First-principles data

formula & symmetry & system & functional & remark & result \\
\hline
Mo$_{5}$Si$_{3}$ & P6$_{3}$/mcm & - & r²SCAN & - & plasma frequency 3.3 eV; rms electron speed at E$_{F}$ 0.29 ×10⁶ m/s; total density of states at E$_{F}$ (spin up + spin down) 0.74 per eV per atom; dimensionless electron–phonon coupling (EPC) strength λ 0.64; transport electron-phonon coupling constant 0.66; λ$_{tr}$-weighted median phonon energy 18 meV \\
CaMgPd$_{5}$P$_{2}$ & P4/mmm & - & r²SCAN & - & Ca-3d N(E$_{F}$) per eV per Ca atom 0.17; Pd-4d N(E$_{F}$) per eV per Pd atom 0.20; P-3p N(E$_{F}$) per eV per P atom 0.28 \\
TiWO$_{4}$ & P2/m & - & r²SCAN+U & - & electron density-of-states effective mass 3.3 m_e; N$_{C}$ (300 K) 1.5e+20 cm⁻³; energy of the next same-spin conduction band above the lowest conduction band 0.00 eV; m$_{h}$* 1.9 m_e; density-of-states mass m$_{d}$* for holes 1.7 m_e; effective DOS N$_{v}$ (T = 300 K) 5.8e+19 cm⁻³ \\
HfTi2Pt4Sb4 & I-42m & - & GGA-PBEsol & doubtful & static dielectric constant 22.2 \\
Zr$_{8}$O$_{2}$N & P-3m1 & - & r²SCAN & - & formation energy per atom -1.39 eV/atom \\
ZnS & P3m1 & nitrogen atom occupying a sulfur lattice site, Wyck. 1b, frac. coords. 1/3 2/3 0.84 & r²SCAN with HSE06 band edges & further charges may be stable & charge-state transition level (+/−) referenced to the VBM 0.17 eV; charge-state transition level (+/−) under the CBM 3.21 eV \\
CaAg$_{2}$O$_{4}$ & I4$_{1}$/a & antisite calcium on the silver sublattice & HSE & - & charge-state transition level (0/−) referenced to the VBM 1.07 eV; charge-state transition level (0/−) under the CBM 1.41 eV \\
a-Y$_{12.3}$O$_{62.8}$Al$_{10.8}$Si$_{14.1}$ & - & - & r²SCAN+rVV10 & a learned potential made the glass; this method failed its lab check; its conductivities tend to be low & κ$_{AF}$ at 600 K 0.930 W/mK \\
Ag$_{5}$InGa$_{2}$ & Immm & - & r²SCAN & - & Ag 4d PDOS per atom integrated over occupied states 9.8; DOS-weighted average of E − E$_{F}$ over occupied Ag 4d states -5.24 eV; In 5s PDOS per atom integrated over occupied states 1.2; DOS-weighted average of E − E$_{F}$ over occupied In 5s states -5.53 eV; In 5p PDOS per atom integrated over occupied states 2.2; DOS-weighted average of E − E$_{F}$ over occupied In 5p states -3.94 eV \\
LiBaLuSe$_{3}$ & Cmcm & - & r²SCAN+rVV10 shifted to the HSE06 gap & - & long-wavelength limit of the optical refractive index n$_{∞}$ 2.41; electronic dielectric constant 5.79; optical constant n at 589 nm 2.55; birefringence Δn at long wavelengths 0.059; optical anisotropy Δn (589 nm) 0.086; direct optical absorption onset E$_{onset}$ at 1 μm⁻¹ 2.88 eV \\
CsAg2ScP2O8 & P-3m1 & - & vdW-DF3-opt1 & - & V/N 13.5 Å^3/atom \\
SrGe2 & Pnma & - & RS-DDH & - & computed max. energy gap near E$_{F}$ 0.695 eV; computed HOMO-LUMO gap 0.695 eV \\
La(111)/LaOBr(001) (matlockite structure) & - & - & r²SCAN+rVV10 with HSE06 band edges & - & n-type Schottky barrier height 0.58 eV \\
CsCl-type PdIn & - & -2% (111) biaxial strain & DFT-LDA & - & lowest Γ-point phonon frequency excluding acoustic modes (imaginary reported as negative) 133.4 cm^-1 \\
CaTiGeO$_{5}$ & C2/c & hole carriers & HSE06+SOC & - & Seebeck coefficient at 600 K and a carrier concentration of 1e+18 cm⁻³ 808 μV/K; Seebeck coefficient at 600 K and a carrier concentration of 1e+19 cm⁻³ 610 μV/K; Seebeck coefficient at 600 K and a carrier concentration of 1e+20 cm⁻³ 412 μV/K; Seebeck coefficient at 600 K and a carrier concentration of 1e+21 cm⁻³ 215 μV/K \\
Sc$_{2}$GeTe$_{4}$ & C2/m & zirconium atom occupying a scandium lattice site, growth conditions most conducive to defect formation & r²SCAN+rVV10 with HSE06 band edges & - & formation energy for E$_{F}$ in the middle of the band gap 0.58 eV \\
SrNiSn$_{2}$ & Cmcm & - & r²SCAN & - & density of states at the Fermi level 0.49 per eV per atom \\
Fr$_{2}$CuCl$_{5}$ & P4/mmm & (001) plane strained biaxially by +1.5%, remaining dimensions unchanged & r²SCAN & doubtful: the k-mesh, or the interpolation on it, may be too coarse & magnetization M 0.16 μ_B/atom \\
La$_{5}$Ir$_{3}$Ga$_{2}$ & I2$_{1}$3 & - & r²SCAN & - & principal component of the electric field gradient at the gallium site 3.56 ×10²¹ V/m²; asymmetry parameter η of the Ga EFG tensor 0.00; modulus of the gallium nuclear quadrupole coupling e²Qq/h 14.7 MHz; highest-frequency Ga NQR line 7.36 MHz \\
TiRu$_{2}$Ni & P4/mmm & - & HSE03 & - & lowest Γ-point phonon frequency excluding acoustic modes (imaginary reported as negative) 130.2 cm^-1 \\
Ti$_{2}$Ni$_{2}$GaSb & I-42d & T = 300 K & r²SCAN & - & a-axis lattice thermal conductivity 14 W/mK; b-axis lattice thermal conductivity 14 W/mK; lattice thermal conductivity along [001] 12 W/mK \\
stannite Cu$_{2}$HgSnSe$_{4}$ & I-42m & strained +4.5% in shear between [001] and [110] & GAM & - & lowest Γ-point phonon frequency excluding acoustic modes (imaginary reported as negative) 38.46 cm^-1 \\
Hf$_{5}$O$_{2}$N$_{5}$ & C2/m & - & r²SCAN & - & V/N 11.6 Å^3/atom \\
Ag$_{5}$Li & Pmmm & - & GGA-PBEsol & - & B$_{0}$ 95 GPa \\
PtZnGe & P4/nmm & - & r²SCAN & - & (ρλ)_max (worst transport axis) 21.9 ×10⁻¹⁶ Ω m² \\
Mo3Ge2Si4 & I4/mmm & - & r²SCAN+D3(BJ)-ATM & - & DOS within ~0.4 eV of E$_{F}$ 0.125 states/eV per atom \\
Ag$_{3}$AsSe$_{4}$ & Pmn2$_{1}$ & silicon atom occupying an arsenic lattice site, growth conditions most conducive to defect formation & r²SCAN+rVV10 with HSE06 band edges & - & formation energy for E$_{F}$ in the middle of the band gap 0.29 eV \\
CsTbTe$_{4}$ & P4/nbm & - & r²SCAN+rVV10 & 4f levels left out & computed band gap E$_{g}$ 0.35 eV \\
Li$_{2}$Ta$_{4}$O$_{11}$ & R-3c & - & r²SCAN & - & ratio of bulk modulus to shear modulus 3.22; speed of longitudinal sound waves 5.69 km s⁻¹; transverse wave speed c$_{T}$ 2.66 km s⁻¹; average elastic wave velocity v$_{m}$ 3.00 km s⁻¹; Debye temp. 390 K; minimum phonon thermal conductivity 1.2 W/mK \\
NiAgSn$_{6}$ & R-3 & 119Sn Mössbauer spectrum & r²SCAN & - & tin isomer shift referenced to SnO$_{2}$ or CaSnO$_{3}$ 2.51 mm/s; tin quadrupole splitting Δ 1.33 mm/s; principal component of the electric field gradient at the tin site -15.8 ×10²¹ V/m²; asymmetry parameter η of the Sn EFG tensor 0.31 \\
Ba$_{3}$Sr$_{2}$Au$_{4}$Zn$_{2}$ & P-3m1 & - & r²SCAN+rVV10 & - & intensity reflection coefficient at 450 nm 52 %; intensity reflection coefficient at 550 nm 65 %; intensity reflection coefficient at 633 nm 71 %; intensity reflection coefficient at 650 nm 72 % \\
Zn$_{2}$GeSiN$_{4}$ & I-42m & - & PET-OMat-S (machine-learned potential) & - & formation energy per atom -0.48 eV/atom \\